Task: estimate the r2SCAN result for Mg4CuO5 (Immm).
Answer: cell volume V (20 atoms) 185.1 Å³ and volume per atom 9.256 Å³

Task: estimate the TM result for Pt5InAs (P4/mmm).
Answer: volume of the unit cell 113.1 Å³ and number of atoms in the cell 7

Task: estimate the rev-vdW-DF2 result for LiAuCl2 (P42/mcm).
Answer: volume of the unit cell (8 atoms) 206.2 Å³

Task: estimate the GFN1-xTB (tight binding) result for LiPt7 (Fm-3m).
Answer: unit-cell volume 499.7 Å³, number of atoms in the cell 32 and volume per atom 15.62 Å³

Q: What does PBEsol give for LuAu2 (P6/mmm)?
A: The volume of the conventional unit cell is 59.75 Å³ and the number of atoms in the cell is 3.

Q: What does r2SCAN give for Ti2VMoN4 (P-6m2)?
A: The conventional cell volume is 75.76 Å³ and the number of formula units Z is 1.

Task: estimate the HSE06 result for FeRuN4 (P21212).
Answer: cell volume V (12 atoms) 98.22 Å³

Task: estimate the PET-OMAD-S (machine-learned potential) result for MgSnN2 (R3m).
Answer: cell volume V (hexagonal axes, 12 atoms) 168.8 Å³

Q: What does HSE06 give for Ag2CdSnTe4 (I-42m)?
A: The volume of the conventional unit cell (Z = 2) is 545.4 Å³.

Task: estimate the HSE06 result for Mg3CdTe4 (P-4m2).
Answer: volume of the unit cell 273.2 Å³, number of formula units Z 1 and volume per atom 34.15 Å³

Task: estimate the r²SCAN+rVV10 result for VSbO5 (P21/m).
Answer: volume of the conventional unit cell 162.3 Å³ and number of formula units Z 2

Q: What does r²SCAN+rVV10 give for C12H18F12FeN6Sb2 (R-3)?
A: The unit cell volume (hexagonal axes, Z = 3) is 1749 Å³.